First-principles data

crystal & symmetry & system & experiment & theory & remark & result \\
\hline
orthorhombic HfTe$_5$(010)/tetragonal Ta$_2$Si(211) & - & - & - & r2SCAN+rVV10 & - & ideal work of separation 1.33 J m-2; shortest interatomic distance across the interface 2.68 Å; work function of HfTe$_5$ minus that of Ta$_2$Si 0.04 eV \\
hexagonal Mn$_2$Pt$_3$Sr & P6/mmm, #191 & - & - & r²SCAN & - & ρλ along the worst axis 17.8 ×10⁻¹⁶ Ω m² \\
cubic As$_3$B$_4$P & P-43m, #215 & temperature: 300, mass of: B, mass: 24.0 & - & Boltzmann equation in r2SCAN, with B's mass set to 24 & - & relative coherence contribution to the lattice thermal conductivity at room temperature (BTE, r2SCAN, one element's mass changed) 0.23 %; r2SCAN BTE 4ph share of heat-carrying phonon scattering at room temperature with mass substitution on one element 3.0 %; mean free path Λ$_{50}$ at which the normalized cumulative κ$_{lat}$ reaches 0.5 (r²SCAN BTE, one element's mass modified, T = 300 K) 512.0 nm; κ$_{ph}$,a (300 K, r2SCAN BTE, modified mass for one atomic species) 169.81 W/m·K; b-axis lattice thermal conductivity at room temperature (BTE, r2SCAN) with the atomic mass of one element changed 169.81 W/m·K; c-axis lattice thermal conductivity at room temperature from the Boltzmann transport equation in r2SCAN with the atomic mass of one element altered 169.81 W/m·K \\
double perovskite La$_2$NiO$_6$Ti & - & - & - & r2SCAN+U & - & ratio of bulk to shear moduli (K/G) 2.06; longitudinal wave velocity 6.50 km s⁻¹; shear sound velocity 3.53 km s⁻¹; average acoustic velocity 3.94 km s⁻¹; T$_{Debye}$ 510 K; minimum phonon thermal conductivity 1.4 W/m·K \\
OsBr6Cl2 & P21/c & - & - & r2SCAN+rVV10 & - & size of the spin moment per osmium atom with spin-orbit interaction included 0.99 Bohr magnetons; size of the spin moment per chlorine atom with spin-orbit interaction included 0.16 Bohr magnetons \\
ZrFeBi & F-43m & - & - & r²SCAN & - & calculated band gap 0.00 eV \\
hexagonal CoSn & P6$_3$/mmc, #194 & - & - & r²SCAN & - & N(E$_F$) with SOC 0.51 per eV per atom \\
tetragonal BiFMgO$_2$ & P4mm, #99 & - & - & r²SCAN & - & upper limit of the energy barrier to polarisation reversal 321 meV/atom; ideal polarisation reversal field (upper limit) 52.2 MV/cm; E$_{nonpolar}$ − E$_{polar}$ 321 meV/atom \\
CsRbCaBr4 & I4mm & - & - & r2SCAN+rVV10 shifted to the HSE06 gap & - & lowest photon energy with direct absorption coefficient α$_{dir}$ ≥ 1 μm⁻¹ 5.63 eV; calculated onset energy in excess of the band gap E$_g$ 0.17 eV; lowest photon energy with direct absorption coefficient α$_{dir}$ ≥ 10 μm⁻¹ 6.38 eV; α at 589 nm (direct transitions only) 0.00 per μm; maximum theoretical PV efficiency for a 0.5-micrometer-thick absorber (direct absorption only) 0.0 % \\
monoclinic Cd$_2$Cl$_2$HgO$_2$ & C2/m, #12 & - & - & r²SCAN & - & principal EFG component V$_{zz}$ at the Cl site 3.65 ×10²¹ V/m²; asymmetry parameter η of the Cl EFG tensor 0.78; magnitude of e²qQ/h at the Cl site 7.22 MHz; max. NQR freq. (Cl) 3.96 MHz \\
orthorhombic SeZn (0 1 0) & Pmmn, #59 & 18.4 Å film & SeZn (cubic, F-43m): surface electron affinity = 4.09 eV & GGA-PBEsol & - & surface electron affinity 4.07 eV \\
double perovskite Ba$_2$MoO$_6$Zn & - & - & - & HSE & - & calculated band gap 3.62 eV \\
orthorhombic La$_3$Rh$_4$Zn$_4$ & Immm, #71 & - & - & r²SCAN & metallic, and in good metals electrons carry most of the heat & ratio of bulk to shear moduli (K/G) 4.61; longitudinal wave velocity 3.91 km s⁻¹; shear sound velocity 1.60 km s⁻¹; average acoustic velocity 1.81 km s⁻¹; T$_{Debye}$ 201 K; minimum phonon thermal conductivity 0.55 W/m·K \\
tetragonal ordered SrSe$_{0.8}$S$_{0.2}$ & I4/mmm, #139 & holes & - & HSE06 + spin-orbit coupling & - & S (900 K, doping 1e+18 cm⁻³) 644 μV K⁻¹; S (900 K, doping 1e+19 cm⁻³) 446 μV K⁻¹; S (900 K, doping 1e+20 cm⁻³) 255 μV K⁻¹; S (900 K, doping 1e+21 cm⁻³) 111 μV K⁻¹ \\
wurtzite-stannite Cu$_2$GeHgS$_4$ & Pmn2$_1$, #31 & Cu-site Cr (Cr$_{\mathrm{Cu}}$) & - & HSE & - & (0/+1) level relative to the valence band maximum 0.92 eV; (0/+1) level's depth below the conduction band minimum 0.27 eV \\
orthorhombic ordered Sc$_{0.25}$Al$_{0.75}$N & Amm2, #38 & - & - & G0W0@r2SCAN & - & one-shot GW band gap 4.57 eV \\
K3AlF6 & Fm-3m & started as Immm & K3AlF6 (tetragonal, I41/a): formation enthalpy = -3326.3 kJ/mol (298 K) & SOGGA & - & ΔH$_f$ -3.12 eV per atom \\
tetragonal CrGeO$_6$Sb & P-42$_1$m, #113 & - & - & r2SCAN+U & - & maximum local moment m$_{max}$ 2.39 Bohr magnetons; magnetization 0.00 T; energy by which FM order is favored over the best competing order -8 meV per magnetic atom \\
monoclinic ordered RuSb$_{1.5}$As$_{0.5}$ & Pm, #6 & - & - & r²SCAN & - & incompressibility 132 GPa \\
Ba2Ir3PtSb4 & P-4m2 & 121Sb Mössbauer spectrum & - & r²SCAN & - & mean IS (vs. InSb) 1.43 mm/s \\
Co3PdPt12 & P4/mmm & - & - & r²SCAN & - & magnetization 0.48 T; spin polarisation P(E$_F$) -3 % \\
rhombohedral Co$_2$LaZn & R3m, #160 & - & - & r²SCAN & - & ε$_2$^inter(0.5 eV) 38; ε$_2$^inter(0.75 eV) 34; ε$_2$^inter(1 eV) 34; ε$_2$^inter(1.25 eV) 28; ε$_2$^inter(1.5 eV) 25; ε$_2$^inter(2 eV) 21 \\
monoclinic Cs$_2$S$_{10}$Sb$_2$Sn$_3$ & P2$_1$/c, #14 & - & - & r2SCAN+rVV10 & - & incompressibility 17 GPa \\
Sr2CaZnN & P4/mmm & - & - & r2SCAN+rVV10 & - & average interband ε₂ between 800 and 2500 nm 13 \\
tetragonal GaIr$_2$Mg & P4/mmm, #123 & - & - & r²SCAN & - & ΔH$_f$ -0.50 eV per atom \\
rhombohedral Cr$_3$Hf$_2$Mn & R-3m, #166 & +1.2% uniaxial strain along [11-20] & - & AM05 & - & D(E) averaged from about 0.2 eV below to about 0.2 eV above E$_F$ 0.704 states/eV per atom; strain energy per atom 1.244 meV/atom; uniaxial normal stress (compression negative) 2.441 GPa \\
monoclinic AuMg$_4$Rh & C2/m, #12 & - & - & r²SCAN & - & spectral extent of optical hyperbolicity 0.00 eV; average interband ε₂ between 800 and 2500 nm 33 \\
monoclinic F$_2$NiS$_6$ & C2/m, #12 & at 300 K & - & r2SCAN+rVV10 & - & κ$_L$ 1.7 W/m·K; monoisotopic lattice thermal conductivity 1.7 W/m·K; lattice thermal conductivity of a polycrystal with 100 nm grains 1.4 W/m·K; lattice heat diffusivity 0.87 mm²/s; isochoric heat capacity Cv 1.90 MJ/(m³ K); heat-capacity-weighted anharmonic linewidth (% of frequency) 4.8 \\
rhombohedral AuCo$_3$Si$_6$ & R-3m, #166 & - & - & r²SCAN & - & closest Co–Si contact distance 2.28 Å; closest Co–Au contact distance 2.55 Å \\
KTlCl4 & I41/a & - & - & r²SCAN & - & band gap E$_g$ neglecting spin-orbit coupling (r2SCAN) 2.75 eV \\
tetragonal Al$_2$AuCuSe$_4$ & I-42m, #121 & - & - & r²SCAN & - & number of electrons in occupied 3d states per Cu atom 9.8; barycentre of the filled part of the Cu 3d band referenced to the valence band edge E$_v$ -1.71 eV; number of electrons in occupied 5d states per Au atom 9.7; barycentre of the filled part of the Au 5d band referenced to the valence band edge E$_v$ -3.42 eV; number of electrons in occupied 3p states per Al atom 1.6; number of electrons in occupied 4p states per Se atom 4.7 \\
rhombohedral AlCNb$_2$ & R-3m, #166 & +3% biaxial strain in the (0001) plane, other dimensions held & - & PET-MAD-S 1.6 (machine-learned potential) & - & strain energy per atom 28.63 meV/atom; mean biaxial stress (tension positive) 9.761 GPa \\